First-principles data

1. Cu₂MgO₄ (I4₁/amd): PBEsol with ACBN0's U's theoretical band gap by ACBN0 0.90 eV